Calculated properties

PET-OMat-S (machine-learned potential) run on SrMg2Ag2 intermetallic in I4/mmm finished: volume = 25.4 Å³ per atom
r²SCAN+rVV10 run on C7H18N2 in Cmc2_1 finished: volume = 7.2 Å³ per atom